| Compound | Space group | Theory | Result |
|---|---|---|---|
| Hf4AlSi4 | C2/m | DFT-r2SCAN | C11 311 GPa; C12 98.3 GPa; C13 69.7 GPa; C22 242 GPa; C23 123 GPa; C33 250 GPa |
| Pb8Zn(BO3)6 | R-3 | DFT-r2SCAN | C11 75.7 GPa; C12 31.7 GPa; C13 37.8 GPa; C33 62.3 GPa; C44 8.9 GPa; C14 5.1 GPa |